[DFT (PBEsol)] tetragonal SnPb2SrO in P4/mmm (remark: doubtful: the cell and its end members may not have kept one structure): energy of mixing from Sr3SnO and Pb3SnO in the Pm-3m structure = -85.63 meV/atom